PdNaKCl6 (space group P312) was studied in r2SCAN+rVV10 shifted to the HSE06 gap, where its photon energy hν at the 1 per micron onset of direct absorption equals 2.94 eV, its calculated onset–gap separation (E_onset − E_gap) equals 0.14 eV, its photon energy hν at the 10 per micron onset of direct absorption equals 3.13 eV, its direct-transition absorption coefficient α(589 nm) equals 0.00 per μm and its maximum theoretical PV efficiency for a 0.5-micrometer-thick absorber (direct absorption only) equals 5.3 %. tolbachite (CuCl2) (space group C2/m) was studied in r2SCAN+rVV10 shifted to the HSE06 gap, where its photon energy hν at the 1 per micron onset of direct absorption equals 2.90 eV, its calculated onset–gap separation (E_onset − E_gap) equals 0.02 eV, its photon energy hν at the 10 per micron onset of direct absorption equals 3.03 eV, its direct-transition absorption coefficient α(589 nm) equals 0.00 per μm and its maximum theoretical PV efficiency for a 0.5-micrometer-thick absorber (direct absorption only) equals 5.7 %.